| Compound | Symmetry | Functional | Result |
|---|---|---|---|
| monoclinic RbPbMnCl5 | C2/c | r2SCAN+U+rVV10 | shortest Mn–Cl distance 2.36 Å; shortest Pb–Cl distance 2.77 Å; shortest Rb–Cl distance 3.16 Å |
| tetragonal PdAu2Bi | P4/mmm | DFT-r2SCAN | abs(C_Q) for Bi 407 MHz; highest nuclear quadrupole resonance frequency of bismuth 67.9 MHz |
| monoclinic BiAuO2 | P21/m | r2SCAN shifted to the HSE06 gap | static index of refraction (electronic only) 2.56; ε_∞ 6.56; refractive index at a wavelength of 589 nm 2.78; optical anisotropy Δn in the long-wavelength limit 0.191; 589 nm birefringence 0.352; photon energy hν at the 1 per micron onset of direct absorption 2.51 eV |
| Fm-3m Au(100) on P4/nmm BaHI(001) | - | r2SCAN+rVV10 | minimum interfacial distance 3.03 Å; interface dipole Δ 0.670 eV |